DFT results

When tetragonal NiRh2Zn4 (I4/mmm, #139) is calculated with r²SCAN, the reflectance (450 nm) is 54 %, the reflectance (550 nm) is 61 %, the reflectance (633 nm) is 62 % and the reflectance (650 nm) is 63 %.
We ran r²SCAN on Y2PtAl8 (P4/mmm) and found that its reflectance (450 nm) is 58 %, its reflectance (550 nm) is 55 %, its reflectance (633 nm) is 54 % and its reflectance (650 nm) is 54 %.
When tetragonal TiVW (P4/nmm, #129) is calculated with r²SCAN, the reflectance (450 nm) is 51 %, the reflectance (550 nm) is 55 %, the reflectance (633 nm) is 58 % and the reflectance (650 nm) is 58 %.
When tetragonal Mg2Au3Bi (P4/mmm, #123) is calculated with r²SCAN, the reflectance (450 nm) is 72 %, the reflectance (550 nm) is 66 %, the reflectance (633 nm) is 74 % and the reflectance (650 nm) is 76 %.
We ran r²SCAN on hexagonal LaRh3PtB (P6/mmm, #191) and found that its reflectance (450 nm) is 55 %, its reflectance (550 nm) is 58 %, its reflectance (633 nm) is 56 % and its reflectance (650 nm) is 56 %.
We ran r2SCAN+rVV10 on orthorhombic Co2Se (Cmcm, #63) and found that its reflectance (450 nm) is 51 %, its reflectance (550 nm) is 55 %, its reflectance (633 nm) is 56 % and its reflectance (650 nm) is 57 %.
When rhombohedral Sc4Ni2RuGa (R-3m, #166) is calculated with r²SCAN, the reflectance (450 nm) is 43 %, the reflectance (550 nm) is 41 %, the reflectance (633 nm) is 38 % and the reflectance (650 nm) is 38 %.
When TaRhB2 (Pnma) is calculated with r²SCAN, the reflectance (450 nm) is 51 %, the reflectance (550 nm) is 57 %, the reflectance (633 nm) is 59 % and the reflectance (650 nm) is 58 %.
We ran r²SCAN on Sc3Au5 (P4/mmm) and found that its reflectance (450 nm) is 44 %, its reflectance (550 nm) is 48 %, its reflectance (633 nm) is 43 % and its reflectance (650 nm) is 43 %.
We ran r²SCAN on orthorhombic ScTi2P (Cmcm, #63) and found that its reflectance (450 nm) is 44 %, its reflectance (550 nm) is 45 %, its reflectance (633 nm) is 51 % and its reflectance (650 nm) is 51 %.
We ran r²SCAN on hexagonal YPdSn (P-62m, #189) and found that its reflectance (450 nm) is 45 %, its reflectance (550 nm) is 47 %, its reflectance (633 nm) is 53 % and its reflectance (650 nm) is 55 %.
When cubic LiRh2Ga (Fm-3m, #225) is calculated with r²SCAN, the reflectance (450 nm) is 47 %, the reflectance (550 nm) is 42 %, the reflectance (633 nm) is 56 % and the reflectance (650 nm) is 60 %.